Calculated properties

- LaMg3Ni in P21/m: r2SCAN cell volume V (10 atoms) 226.9 Å³
- tetragonal Ca4BiTeSBr in #119: r²SCAN+D3(BJ) volume of the conventional unit cell 466.6 Å³, number of formula units Z 2
- rhombohedral Ti3V2Sb(PO4)6 in #146: r²SCAN+U volume of the conventional unit cell (hexagonal axes, Z = 3) 1342 Å³, volume per atom 12.43 Å³
- MnP-type ZrTe: PET-OMat-S (machine-learned potential) unit cell volume 197.2 Å³, number of atoms in the cell 8